Calculated properties

When orthorhombic YScInN3 [Imm2, #44] is calculated with BLYP, the unit cell volume is 165.0 Å³ and the number of atoms in the cell is 12.

When orthorhombic Ga5P3As2 [Imm2, #44] is calculated with GFN1-xTB (tight binding), the unit cell volume is 461.2 Å³, the number of formula units Z is 2 and the volume per atom is 23.06 Å³.

We ran r2SCAN meta-GGA on orthorhombic KBi(SO4)Cl2 [P212121, #19] and found that its unit-cell volume is 716.8 Å³, its number of atoms in the cell is 36 and its volume per atom is 19.91 Å³.

When tetragonal KIrGe [P4/nmm, #129] is calculated with r2SCAN+rVV10, the volume of the conventional unit cell (Z = 2) is 141.1 Å³.

We ran r2SCAN+rVV10 on Nb2Se3 [P63/mmc] and found that its cell volume is 202.3 Å³ and its number of atoms in the cell is 10.

We ran r2SCAN meta-GGA on Nb7Ir22Zn7 [C2/m] and found that its unit cell volume is 2110 Å³, its number of formula units Z is 4 and its volume per atom is 14.65 Å³.

When rock-salt cadmium sulfide [Fm-3m, #225] is calculated with PET-OMat-S (machine-learned potential), the conventional cell volume is 166.8 Å³ and the number of formula units Z is 4.

We ran DFT (PBEsol) on RuRh [I41/amd] and found that its conventional cell volume is 107.3 Å³ and its number of atoms in the cell is 8.

We ran BEEF-vdW on WHfTe4 [Cm] and found that its conventional cell volume is 340.9 Å³ and its number of atoms in the cell is 12.

When rhombohedral Sc2Ge3S6 [R3m, #160] is calculated with rev-vdW-DF2, the volume of the conventional unit cell (hexagonal axes) is 694.1 Å³, the number of atoms in the cell is 33 and the volume per atom is 21.03 Å³.

We ran r2SCAN meta-GGA on rhombohedral ScHf2NbCo8 [R3m, #160] and found that its unit cell volume (hexagonal axes, 36 atoms) is 483.1 Å³.

We ran HSEsol on tetragonal Nb2TaIr [P42/mmc, #131] and found that its unit-cell volume is 132.5 Å³ and its number of atoms in the cell is 8.

We ran DFT (PBE) on FeSi-type ruthenium monosilicide and found that its conventional cell volume (Z = 4) is 106.2 Å³.

We ran MACE-MPA-0 (machine-learned potential) on monoclinic Ni3Al4 [C2/m, #12] and found that its conventional cell volume (14 atoms) is 175.6 Å³.

When rhombohedral Au4InSn [R3, #146] is calculated with r2SCAN meta-GGA, the unit cell volume (hexagonal axes) is 361.0 Å³, the number of atoms in the cell is 18 and the volume per atom is 20.06 Å³.

When tetragonal aluminum arsenide [P42/mnm, #136] is calculated with r2SCAN meta-GGA, the cell volume V is 191.7 Å³ and the number of atoms in the cell is 8.

When KBiS2 [R3m] is calculated with HSE06 hybrid DFT, the volume of the unit cell (hexagonal axes) is 329.4 Å³ and the number of formula units Z is 3.

We ran rev-vdW-DF2 on trigonal GeSc2Sb2Te7 [P3m1, #156] and found that its unit cell volume is 363.1 Å³, its number of atoms in the cell is 12 and its volume per atom is 30.26 Å³.

We ran rev-vdW-DF2 on monoclinic ZrMo6O20 [C2/m, #12] and found that its cell volume V (Z = 4) is 1564 Å³.

We ran MACE-MPA-0 (machine-learned potential) on Y3RhPd2Ga3 [P-62m] and found that its unit cell volume (Z = 1) is 180.0 Å³.

When rhombohedral Ca3CrN3 [R-3, #148] is calculated with r2SCAN+rVV10, the unit cell volume (hexagonal axes, Z = 6) is 636.3 Å³.

We ran DFT-LDA on tetragonal Ca4SnP [P4/mmm, #123] and found that its unit cell volume is 176.2 Å³ and its number of formula units Z is 1.

We ran PBE+D3 on LiGdF4 [I41/a] and found that its cell volume V (Z = 4) is 300.7 Å³ and its volume per atom is 12.53 Å³.

We ran r2SCAN meta-GGA on tetragonal LaCoBN [P4/nmm, #129] and found that its unit cell volume is 102.1 Å³ and its number of atoms in the cell is 8.

We ran r2SCAN meta-GGA on cubic Nb6MnTl [Pm-3, #200] and found that its unit cell volume is 140.4 Å³, its number of atoms in the cell is 8 and its volume per atom is 17.55 Å³.

We ran r2SCAN meta-GGA on monoclinic VAl [P21/m, #11] and found that its cell volume (4 atoms) is 58.64 Å³ and its volume per atom is 14.66 Å³.

We ran HSE06 hybrid DFT on orthorhombic Mn2Mg5Ga [Pbam, #55] and found that its volume of the conventional unit cell (Z = 2) is 319.9 Å³ and its volume per atom is 19.99 Å³.

When tetragonal Ti2MoAl [P4/mmm, #123] is calculated with r2SCAN+SOC, the unit-cell volume (4 atoms) is 64.18 Å³ and the volume per atom is 16.05 Å³.

When monoclinic Bi2(TeO3)2IBr [P21/c, #14] is calculated with HSE06 hybrid DFT, the unit cell volume is 1048 Å³ and the number of atoms in the cell is 48.

We ran r2SCAN meta-GGA on Cs5SbO5 [Pna21] and found that its volume of the unit cell (Z = 4) is 1199 Å³.

When monoclinic Zn3Cd3Se5Te [C2/m, #12] is calculated with r2SCAN meta-GGA, the volume of the conventional unit cell is 539.9 Å³ and the number of formula units Z is 2.

We ran DFT (PBEsol) on silicon-III and found that its unit-cell volume is 288.4 Å³ and its number of atoms in the cell is 16.